DFT results

| compound | space group | method | result |
|---|---|---|---|
| KTlMgBr4 | P21/m | r²SCAN+rVV10 | electron effective mass for density of states calculations 0.72 mₑ; Nc at 300 K 1.5e+19 per cm³; energy separation to the next conduction band 0.51 eV; hole eff. mass 1.7 mₑ; effective hole mass for density of states calculations 2.4 mₑ; valence band effective density of states Nv at 300 K 9.6e+19 per cm³ |
| BaTeCl6 | C2/m | r²SCAN+rVV10 | electron effective mass for density of states calculations 1.1 mₑ; Nc at 300 K 3e+19 per cm³; energy separation to the next conduction band 0.14 eV; hole eff. mass 0.52 mₑ; effective hole mass for density of states calculations 0.81 mₑ; valence band effective density of states Nv at 300 K 1.8e+19 per cm³ |
| La1 O20 Zr9 | P1 | DFT (r2SCAN) | electron effective mass for density of states calculations 5.3 mₑ; Nc at 300 K 3.1e+20 per cm³; energy offset of the next same-spin conduction band 3.05 eV; energy separation to the opposite-spin conduction band minimum 3.11 eV; hole eff. mass 9.1 mₑ; effective hole mass for density of states calculations 9.1 mₑ |
| Eu(OH)Br | C2/m | DFT (r2SCAN) | electron effective mass for density of states calculations 0.24 mₑ; Nc at 300 K 2.9e+18 per cm³; energy offset of the next same-spin conduction band 1.51 eV; energy separation to the opposite-spin conduction band minimum 0.28 eV; effective hole mass for density of states calculations 37 mₑ; valence band effective density of states Nv at 300 K 5.6e+21 per cm³ |
| Cl1 F5 Mn3 | Cmmm | r²SCAN+U | electron effective mass for density of states calculations 0.32 mₑ; Nc at 300 K 4.6e+18 per cm³; energy offset of the next same-spin conduction band 0.95 eV; energy separation to the opposite-spin conduction band minimum 0.09 eV; hole eff. mass 2.1 mₑ; effective hole mass for density of states calculations 4.5 mₑ |
| hilgardite (Ca2B5O9Cl·H2O) | Cc | DFT (r2SCAN) | electron effective mass for density of states calculations 0.56 mₑ; Nc at 300 K 1.1e+19 per cm³; energy separation to the next conduction band 0.61 eV; hole eff. mass 10 mₑ; effective hole mass for density of states calculations 12 mₑ; valence band effective density of states Nv at 300 K 1e+21 per cm³ |
| Fr2BaP2O6 | R-3m | DFT (r2SCAN) | electron effective mass for density of states calculations 0.48 mₑ; Nc at 300 K 8.5e+18 per cm³; energy separation to the next conduction band 0.94 eV; hole eff. mass 2.3 mₑ; effective hole mass for density of states calculations 4.9 mₑ; valence band effective density of states Nv at 300 K 2.7e+20 per cm³ |
| Ba1 Bi1 F1 Mg1 | P4/nmm | r²SCAN+rVV10 | electron effective mass for density of states calculations 0.43 mₑ; Nc at 300 K 7.1e+18 per cm³; energy separation to the next conduction band 0.59 eV; hole eff. mass 0.54 mₑ; effective hole mass for density of states calculations 3.7 mₑ; valence band effective density of states Nv at 300 K 1.8e+20 per cm³ |
| C13H11BrO5 | P-1 | r²SCAN+rVV10 | electron effective mass for density of states calculations 3.9 mₑ; Nc at 300 K 2e+20 per cm³; energy separation to the next conduction band 0.08 eV; hole eff. mass 16 mₑ; effective hole mass for density of states calculations 14 mₑ; valence band effective density of states Nv at 300 K 1.2e+21 per cm³ |
| Bi3SeCl7 | P3m1 | r²SCAN+rVV10 | electron effective mass for density of states calculations 0.85 mₑ; Nc at 300 K 2e+19 per cm³; energy separation to the next conduction band 0.55 eV; hole eff. mass 5.0 mₑ; effective hole mass for density of states calculations 7.6 mₑ; valence band effective density of states Nv at 300 K 5.2e+20 per cm³ |
| Ag3 Rb1 Tb2 Te5 | Cmcm | r²SCAN+rVV10 | electron effective mass for density of states calculations 0.64 mₑ; Nc at 300 K 1.3e+19 per cm³; energy separation to the next conduction band 0.01 eV; hole eff. mass 0.37 mₑ; effective hole mass for density of states calculations 0.50 mₑ; valence band effective density of states Nv at 300 K 8.7e+18 per cm³ |
| Li4Ga3Si3O12Cl sodalite | - | DFT (r2SCAN) | electron effective mass for density of states calculations 0.51 mₑ; Nc at 300 K 9.2e+18 per cm³; energy separation to the next conduction band 1.68 eV; hole eff. mass 23 mₑ; effective hole mass for density of states calculations 27 mₑ; valence band effective density of states Nv at 300 K 3.6e+21 per cm³ |
| Ce1 O7 Rb1 Ta2 | P4/mmm | r²SCAN+U | electron effective mass for density of states calculations 1.3 mₑ; Nc at 300 K 3.5e+19 per cm³; energy offset of the next same-spin conduction band 0.18 eV; effective hole mass for density of states calculations 33 mₑ; valence band effective density of states Nv at 300 K 4.7e+21 per cm³; splitting between the top valence band and the next same-spin band 1.55 eV |
| C12H17NO2S4 | P-1 | r²SCAN+rVV10 | electron effective mass for density of states calculations 4.3 mₑ; Nc at 300 K 2.3e+20 per cm³; energy separation to the next conduction band 0.00 eV; hole eff. mass 7.5 mₑ; effective hole mass for density of states calculations 7.1 mₑ; valence band effective density of states Nv at 300 K 4.8e+20 per cm³ |
| Bi1 O10 V5 | C2/m | r²SCAN+U | electron effective mass for density of states calculations 2.0 mₑ; Nc at 300 K 7.3e+19 per cm³; energy offset of the next same-spin conduction band 0.04 eV; energy separation to the opposite-spin conduction band minimum 1.03 eV; hole eff. mass 6.0 mₑ; effective hole mass for density of states calculations 3.7 mₑ |
| Ca3 Er2 N6 U1 | C2/m | DFT (r2SCAN) | electron effective mass for density of states calculations 6.3 mₑ; Nc at 300 K 4e+20 per cm³; energy separation to the next conduction band 0.33 eV |
| Cl1 O2 Pb1 Pr1 | P2_1/m | DFT (r2SCAN) | electron effective mass for density of states calculations 1.4 mₑ; Nc at 300 K 4.2e+19 per cm³; energy separation to the next conduction band 0.73 eV; hole eff. mass 2.2 mₑ; effective hole mass for density of states calculations 2.3 mₑ; valence band effective density of states Nv at 300 K 8.9e+19 per cm³ |
| Rb8O3F2 | C2/m | r²SCAN+rVV10 | electron effective mass for density of states calculations 0.44 mₑ; Nc at 300 K 7.2e+18 per cm³; energy separation to the next conduction band 1.87 eV; hole eff. mass 34 mₑ; effective hole mass for density of states calculations 22 mₑ; valence band effective density of states Nv at 300 K 2.6e+21 per cm³ |
| Ti3O5 | P1 | r²SCAN+U | electron effective mass for density of states calculations 5.7 mₑ; Nc at 300 K 3.4e+20 per cm³; energy offset of the next same-spin conduction band 0.10 eV; hole eff. mass 18 mₑ; effective hole mass for density of states calculations 12 mₑ; valence band effective density of states Nv at 300 K 9.9e+20 per cm³ |
| S2 Tl1 Tm1 | R-3m | r²SCAN+rVV10 | electron effective mass for density of states calculations 1.9 mₑ; Nc at 300 K 6.7e+19 per cm³; energy separation to the next conduction band 0.37 eV; hole eff. mass 0.36 mₑ; effective hole mass for density of states calculations 0.42 mₑ; valence band effective density of states Nv at 300 K 6.9e+18 per cm³ |
| C14H19NO4 | P-1 | r²SCAN+rVV10 | electron effective mass for density of states calculations 5.1 mₑ; Nc at 300 K 2.9e+20 per cm³; energy separation to the next conduction band 0.16 eV; hole eff. mass 11 mₑ; effective hole mass for density of states calculations 8.6 mₑ; valence band effective density of states Nv at 300 K 6.4e+20 per cm³ |
| Cs3 Li1 Pa2 Se6 | C2/m | r²SCAN+rVV10 | electron effective mass for density of states calculations 2.9 mₑ; Nc at 300 K 1.2e+20 per cm³; energy offset of the next same-spin conduction band 0.05 eV; effective hole mass for density of states calculations 29 mₑ; valence band effective density of states Nv at 300 K 3.9e+21 per cm³; splitting between the top valence band and the next same-spin band 1.85 eV |
| F1 O3 Ti1 Y1 | C2/m | DFT (r2SCAN) | electron effective mass for density of states calculations 9.4 mₑ; Nc at 300 K 7.2e+20 per cm³; energy separation to the next conduction band 0.21 eV; hole eff. mass 3.9 mₑ; effective hole mass for density of states calculations 12 mₑ; valence band effective density of states Nv at 300 K 1.1e+21 per cm³ |
| F6 Fe1 Sr1 | P-1 | r²SCAN+U | electron effective mass for density of states calculations 4.3 mₑ; Nc at 300 K 2.3e+20 per cm³; energy separation to the opposite-spin conduction band minimum 1.83 eV; hole eff. mass 2.7 mₑ; effective hole mass for density of states calculations 5.1 mₑ; valence band effective density of states Nv at 300 K 2.9e+20 per cm³ |